Q: What does VASP (LDA) give for {Ca6Tb6}[Al4Hf4](Al10Si2)O48:Ce?
A: The hν_em is 2.647 eV and the vibrational broadening at 300 K is 218 meV.